CuNiTe4 (space group C2/m) by DFT (r2SCAN) -> formation enthalpy -0.10 eV/atom
AgCN (space group R3m) by r²SCAN+rVV10 -> Ag 4d orbital occupancy per atom 9.7, DOS-weighted average of E − E_VBM over occupied Ag 4d states -2.66 eV, C 2p orbital occupancy per atom 2.5, DOS-weighted average of E − E_VBM over occupied C 2p states -3.99 eV, N 2p orbital occupancy per atom 3.7, DOS-weighted average of E − E_VBM over occupied N 2p states -4.29 eV
Cu2 S1 Se3 Sn1 Zn1 (space group P1, no. 1) by DFT (r2SCAN) -> V_zz at the Zn nucleus -0.76 ×10²¹ V/m², η_Q(Zn) 0.42, size of the Zn NMR quadrupolar coupling C_Q 2.23 MHz, highest ν_NQR(Zn) 0.648 MHz, V_zz at the Sn nucleus 1.69 ×10²¹ V/m², η_Q(Sn) 0.12
Am1 O4 Pa1 (space group P4/mmm, no. 123) by DFT (r2SCAN) -> ΔE_hull 13 meV/atom, cohesive energy 7.11 eV/atom, mass density 11.1 g/cc, formation energy per atom including spin-orbit coupling -3.808 eV/atom
(010)-oriented Ag2 Ga1 Sn1 Sr1 surface (space group Imm2, no. 44), 9.0 Å thick film by r²SCAN+SOC -> density of states N(E) averaged over approximately E_F ± 0.2 eV 0.538 states/eV per atom
C6H3ClF5N (space group P-1, no. 2) by r²SCAN+rVV10 -> electron effective mass 0.76 mₑ
Ce1 S1 Se1 (space group Immm, no. 71) by DFT (r2SCAN) -> cell volume per atom 25.2 Å3/atom
Au2 Si2 Th1 (space group I4/mmm, no. 139) by DFT (r2SCAN) -> product of resistivity and electron mean free path along the least favourable axis 26.8 ×10⁻¹⁶ Ω m²
Au1 S8 Zr4 (space group F-43m, no. 216) by DFT (r2SCAN) -> cell volume per atom 22.9 Å3/atom
Al3 Co1 Hf2 (space group P63/mmc, no. 194) by r²SCAN + spin-orbit coupling -> spin magnetisation 0.20 T
CaGa2S4 (space group Fddd), Ga on Ca's site, site 8a at 0.12 0.12 0.12 by r²SCAN with HSE06 band edges -> number of unpaired electrons in the +1 charge state 0.00, number of unpaired electrons in the 0 charge state 1, number of unpaired electrons in the -1 charge state 0.00
Ag2 Ba1 S3 Se1 Si1 (space group P1, no. 1) by DFT-PBEsol -> cell volume per atom 22.9 Å3/atom
Ca3 Ga4 Pd7 (space group C2/m, no. 12) by DFT (r2SCAN) -> g(E_F) 0.27 per eV per atom
ScAu4ZnAl2 (space group R-3m) by DFT (r2SCAN) -> imaginary part of the dielectric constant due to interband transitions at 3 eV 13, imaginary part of the dielectric constant due to interband transitions at 5 eV 5.0
Cl6 In1 V1 Y1 (space group P-31c, no. 163) by r²SCAN+U+rVV10 -> ΔE_hull 40 meV/atom, mass density 2.97 g/cc
Ge2 S1 Se1 (space group R3m, no. 160) by HSE06 + spin-orbit coupling -> S (undoped, 600 K) -107 μV K⁻¹, S (undoped, 900 K) -83 μV K⁻¹
Co1 Se1 Zr1 (space group P4/nmm, no. 129), spin-paired calculation by r²SCAN+rVV10 -> cell volume per atom 17.9 Å3/atom
Al4 Ca1 Zr1 (space group F-43m, no. 216) by DFT (r2SCAN) -> reflectance dip wavelength 410 nm, reflectance at the dip 53 %
Sc3 Se2 Si1 (space group C2/c, no. 15) by DFT (r2SCAN) -> resistivity ρ at 300 K 20.0 μΩ·cm
Ti2GaC (0001) [P63/mmc]/TeO2 (100) [P41212] by r²SCAN+rVV10 -> minimum atom–atom distance between film and substrate 1.93 angstrom, interface dipole -0.20 eV
Fe3 Ir2 Rh4 (space group C2/m, no. 12), Mössbauer hyperfine parameters of 193Ir by DFT (r2SCAN) -> chemical isomer shift of Ir relative to iridium metal 0.63 mm/s
Tl3Fe2S4 (space group Pnma) by DFT (r2SCAN) -> ΔE_hull 0.0 meV/atom, cohesive energy 3.60 eV/atom, mass density 6.26 g/cc, formation energy per atom including spin-orbit coupling -0.507 eV/atom
C28H20CoN8O12 (space group C2, no. 5) by r²SCAN+rVV10 -> electron effective mass 18.00 mₑ
Hf1 Mn1 Ti1 (space group Imma, no. 74) by DFT (r2SCAN) -> hafnium site moment -0.62 μB, titanium site moment -0.76 μB, manganese site moment 3.13 μB
Al1 Ge1 Zr6 (space group P-4, no. 81) by DFT (r2SCAN) (remark: the magnetic order is undecided) -> largest atomic magnetic moment 0.13 μB, μ_0M_s 0.04 T, spin polarization ratio at the Fermi energy (absolute value) 8 %, energy of the lowest non-ferromagnetic order relative to the ferromagnetic state 2 meV per magnetic atom
Be1 Mg1 Se2 (space group P-4m2, no. 115) by DFT-PBEsol (remark: doubtful) -> phonon thermal conductivity along the c-axis at 300 K 15.79 W/mK
Ba1 Sr4 Te5 (space group I4/mmm, no. 139) by PET-OMat-S (machine-learned potential) -> Voigt–Reuss–Hill shear modulus 19.11 GPa, Hill Young's modulus E_H 47.59 GPa, elastic stiffness coefficient c11 55.15 GPa, elastic stiffness coefficient c12 27.65 GPa, elastic stiffness coefficient c13 10.52 GPa, elastic stiffness coefficient c33 72.33 GPa
Ta2 V3 (space group Fmmm, no. 69), under an applied pressure of 4 GPa by GAM -> theoretical energy gap 0.00 eV
Al1 In2 P3 (space group Pm, no. 6) by DFT (r2SCAN) -> lattice parameter a 7.057 angstrom, unit-cell edge length b 4.070 angstrom, c-axis length 9.972 angstrom
As1 In1 S4 (space group I-4, no. 82), S vacancy defect by r²SCAN+rVV10 with HSE06 band edges -> (−/2−) CTL above the VBM 2.52 eV, (−/2−) CTL below the CBM 0.42 eV
B2 C1 La1 Ni1 Rh1 (space group I-4m2, no. 119) by DFT (r2SCAN) -> V_zz at the La nucleus 9.53 ×10²¹ V/m², η_Q(La) 0.00, size of the La NMR quadrupolar coupling C_Q 47.5 MHz, highest ν_NQR(La) 10.2 MHz, V_zz at the Ni nucleus 4.42 ×10²¹ V/m², η_Q(Ni) 0.00
Li2 Nb2 S3 Se1 (space group P3m1, no. 156) by hybrid DFT (HSE06) -> theoretical energy gap 1.09 eV